DFT results

an InPd$_{3}$Er$_{2}$(11$\bar{2}$0) slab in P$\bar{3}$m1 was studied in the study of a molecule's splitting in DFT (RPBE, on a path from the gas that only a learned potential relaxed) (remark: on (11−20)), where its RPBE activation energy for O$_{2}$ dissociation from the gas phase equals 0.00 eV.